Task: estimate the r2SCAN meta-GGA result for YAcNpO6 (P-31c).
Answer: local magnetic moment on Np 1.02 μB and local magnetic moment on O -0.04 μB

Q: What does r2SCAN+rVV10 give for monoclinic Ba$_3$SeS$_2$ (C2/c, monoclinic)?
A: The 44 component of the elastic stiffness tensor in Voigt notation is 34.5 GPa, the 55 component of the elastic stiffness tensor in Voigt notation is 34.6 GPa, the 66 component of the elastic stiffness tensor in Voigt notation is 26.1 GPa, the 15 component of the elastic stiffness tensor in Voigt notation is -12.1 GPa, the 25 component of the elastic stiffness tensor in Voigt notation is 11.9 GPa and the 35 component of the elastic stiffness tensor in Voigt notation is -0.2 GPa.

Q: What does r2SCAN meta-GGA give for tetragonal ordered Ni$_3$Sn$_{0.5}$Si$_{0.5}$ (P4/mmm, tetragonal)?
A: The 11 component of the elastic stiffness tensor in Voigt notation is 298 GPa, the 12 component of the elastic stiffness tensor in Voigt notation is 160 GPa, the 13 component of the elastic stiffness tensor in Voigt notation is 166 GPa, the 33 component of the elastic stiffness tensor in Voigt notation is 294 GPa, the 44 component of the elastic stiffness tensor in Voigt notation is 119 GPa and the 66 component of the elastic stiffness tensor in Voigt notation is 121 GPa.

Q: What does r2SCAN meta-GGA give for rhombohedral InAl$_3$AsSb$_3$ (R3m, rhombohedral)?
A: The orientationally averaged effective hole mass (harmonic average) is 0.167 m0.

Task: estimate the r2SCAN meta-GGA result for Yb$_\text{Zr}$ in melt-quenched amorphous Zr$_{0.3333}$O$_{0.6667}$ (mean over sites) (remark: the same calculation in HSE06 failed its lab check; a learned potential made the glass).
Answer: trap level E$_t$ − E$_v$ (1-/0) 0.35 eV and trap level E$_t$ − E$_v$ (2-/1-) 3.24 eV

Task: estimate the r2SCAN with HSE06 band edges result for O$_\text{i}$ in rhombohedral Ba$_3$W$_2$O$_9$ (R$\bar{3}$c, rhombohedral) (in the growth that favours it most) (remark: further charges may be stable).
Answer: defect formation energy ΔH$_D$,q (q = 0, E$_F$ = E$_V$) 2.55 eV, defect formation energy ΔH$_D$,q (q = -1, E$_F$ = E$_V$) 5.62 eV and defect formation energy ΔH$_D$,q (q = -2, E$_F$ = E$_V$) 8.69 eV

Q: What does HSE06 hybrid DFT give for trigonal AcHgO$_6$I (P312, trigonal) (+3% biaxial strain in the (10-10) plane)?
A: The calculated minimum vertical band gap is 3.016 eV.

Task: estimate the r2SCAN+rVV10 with HSE06 band edges result for Re(0001) on top of K-terminated KMgF$_3$(001) (cubic perovskite type).
Answer: n-type barrier height 5.68 eV

Q: What does r2SCAN+rVV10 give for monoclinic Ba$_4$Sr$_2$Ca$_3$ (C2/m, monoclinic)?
A: The mean density of states in a window of roughly ±0.2 eV centred on E$_F$ is 1.473 states/eV per atom.

Task: estimate the r2SCAN meta-GGA result for EuGa2(SeO3)4 (P2/m).
Answer: local magnetic moment on Eu 6.78 μB

Task: estimate the Boltzmann equation in r2SCAN+U, with Hf's mass set to 91.2 result for trigonal Mn$_2$HfO$_6$ (P$\bar{3}$1m, trigonal) (temperature: 300, mass of: Hf, mass: 91.2) (remark: without scattering by spins).
Answer: r2SCAN+U Boltzmann-transport lattice thermal conductivity κ$_{lat}$ at room temperature, averaged over x, y and z, with the mass of one element artificially changed 23.05 W/m·K, largest principal value of the r2SCAN+U BTE lattice thermal conductivity tensor at room temperature after mass substitution on one element 24.22 W/m·K, lattice thermal conductivity along the least conductive direction at room temperature (BTE, r2SCAN+U, atomic mass of one element modified) 20.71 W/m·K, ratio of κ$_{ph}$ in the most conductive direction to that in the least conductive at room temperature with one element assigned a different mass (BTE, r2SCAN with Hubbard U) 1.17, mean lattice thermal conductivity κ$_l$ at room temperature with all elements monoisotopic and one assigned a different mass (Boltzmann transport, r2SCAN with a Hubbard U) 23.14 W/m·K and κ$_{lat}$(300 K) along the a axis from the BTE with r2SCAN+U force constants and mass substitution on one element 24.22 W/m·K

Q: What does HSE06 hybrid DFT give for monoclinic ZnSbF$_5$ (P2$_1$/c, monoclinic)?
A: The high-frequency dielectric constant is 2.60, the refractive index is 1.61, the double refraction is 0.054, the sub-bandgap reflectance is 0.055 and the clamped-ion polarisability is 8.12 Å³ per formula unit.

Q: What does r2SCAN meta-GGA give for trigonal LiNbO$_3$ (+1% biaxial strain in the (11-20) plane, other dimensions held)?
A: The lowest zone-center optical phonon frequency (negative if imaginary) is 152.1 cm^-1.

Task: estimate the r2SCAN shifted to the HSE06 gap with spin–orbit coupling result for triclinic Bi$_{14}$MoO$_{24}$ (P1, triclinic).
Answer: long-wavelength limit of the optical refractive index n$_∞$ 2.32, high-frequency dielectric constant 5.40, refractive index at 589 nm 2.44, long-wavelength refractive-index anisotropy 0.017, birefringence value (Δn) at λ = 589 nm 0.020 and Abbe no. 15

Task: estimate the r2SCAN meta-GGA result for Mg3SeS2 (Cc) (at 600 K).
Answer: a-axis κ$_{ph}$ within one 100 nm crystallite 4.2 W/m·K, intragranular κ$_{lat}$ along the b axis (grain size 100 nm) 3.6 W/m·K and c-axis lattice thermal conductivity of a single 100 nm grain 4.4 W/m·K

Q: What does r2SCAN+rVV10 give for hexagonal CaZn$_3$Sb$_3$ (P6$_3$/m, hexagonal)?
A: The intensity reflection coefficient at 450 nm is 42 %, the intensity reflection coefficient at 550 nm is 37 %, the intensity reflection coefficient at 633 nm is 32 % and the intensity reflection coefficient at 650 nm is 31 %.

Task: estimate the r2SCAN meta-GGA result for monoclinic Cs$_2$H$_2$SSe (Pm, monoclinic).
Answer: atomic volume 32.8 Å³/atom

Task: estimate the r2SCAN's bands fitted to HSE06's (with spin-orbit coupling) result for monoclinic Cu$_2$CdGeTe$_2$S$_2$ (C2, monoclinic).
Answer: bandgap of the input band structure (HSE06 with SOC) 0.97 eV

Task: estimate the r2SCAN meta-GGA result for In4Sn3O12 (P1) (remark: signs depend on the cell's orientation).
Answer: d$_{11}$ 0.2 pC/N, d$_{12}$ 0.1 pC/N, d$_{13}$ 0.7 pC/N, d$_{14}$ -1.4 pC/N, d$_{15}$ -0.3 pC/N and d$_{16}$ 0.2 pC/N

Q: What does GW (G0W0 from r2SCAN) give for orthorhombic AgBF$_4$ (Pnma, orthorhombic)?
A: The calculated VBM–CBM gap is 7.53 eV.

Task: estimate the r2SCAN meta-GGA result for NdIrIn2 (Cmcm).
Answer: V$_{zz}$(In) 9.13 ×10²¹ V/m², asymmetry parameter of the electric field gradient at In 0.33, magnitude of the In quadrupole coupling constant 171 MHz and position of the highest-frequency peak in the indium NQR spectrum 28.2 MHz

Q: What does r2SCAN meta-GGA give for Zr3Rh2In3 (P-62m)?
A: The DOS at the Fermi level is 0.37 per eV per atom.

Q: What does r2SCAN meta-GGA give for tetragonal Y$_5$Rh$_4$Pt (P4/mmm, tetragonal)?
A: The ε″ (interband, 0.5 eV) is 80, the ε″ (interband, 0.75 eV) is 43, the ε″ (interband, 1 eV) is 27, the ε″ (interband, 1.25 eV) is 19, the ε″ (interband, 1.5 eV) is 14 and the ε″ (interband, 2 eV) is 9.1.

Task: estimate the r2SCAN meta-GGA result for the (221) facet of cubic Nb$_6$RhAl (Pm$\bar{3}$, cubic).
Answer: surface energy 2.46 J m-2

Task: estimate the r2SCAN meta-GGA result for orthorhombic VRuRhIr (Pmmm, orthorhombic).
Answer: electronic density of states N(E$_F$) with SO coupling 0.74 per eV per atom and E$_{coh}$ with spin-orbit coupling 5.97 eV/atom

Q: What does r2SCAN meta-GGA give for orthorhombic Ba$_4$YSbO$_8$ (Cmmm, orthorhombic)?
A: The effective hole mass parallel to b is 2.5 m0, the hole eff. mass (a direction) is 14 m0 and the effective hole mass along the crystallographic c axis is 16 m0.

Q: What does r2SCAN meta-GGA give for Cu2GeS3 (Imm2) (remark: may be too low, without LO-TO splitting)?
A: The maximum phonon frequency is 408 cm^-1.

Task: estimate the r2SCAN meta-GGA result for Sr3Lu4O9 (R3) (remark: signs depend on the cell's orientation).
Answer: electronic term of the EO tensor element r$_{33}$ -0.16 pm/V, electronic term of the EO tensor element r$_{11}$ 0.57 pm/V, electronic term of the EO tensor element r$_{13}$ -0.04 pm/V, electronic term of the EO tensor element r$_{51}$ -0.04 pm/V, electronic term of the EO tensor element r$_{22}$ 0.08 pm/V and electronic term of the EO tensor element r$_{41}$ 0.00 pm/V

Task: estimate the HSE06 hybrid DFT result for a random alloy of Bi$_2$Te$_{0.733}$Se$_{2.267}$ (R$\bar{3}$m, rhombohedral).
Answer: calculated band gap bowing parameter 0.47 eV

Task: estimate the r2SCAN meta-GGA result for the (001) facet of orthorhombic TiCuGe (Pnma, orthorhombic) (Cu termination above Ge).
Answer: surface energy 1.85 J m-2

Task: estimate the r2SCAN meta-GGA result for monoclinic CaNiPaS$_4$ (P2$_1$/m, monoclinic).
Answer: unscreened intraband plasma energy 2.02 eV, lowest bare plasma energy over all polarisations 0.23 eV, energy of the lowest plasmon mode 18.43 eV, fraction of incident sunlight absorbed by an opaque specimen 64 %, luminous transmittance of a 10 nm thick film 48 % and spectral width of the indefinite-permittivity range 0.29 eV

Task: estimate the r2SCAN+rVV10 result for MgIn2Se4 (Fd-3m).
Answer: ⟨q$_{Bader}$⟩(Mg) 1.65 e, ⟨q$_{Bader}$⟩(In) 1.29 e and ⟨q$_{Bader}$⟩(Se) -1.06 e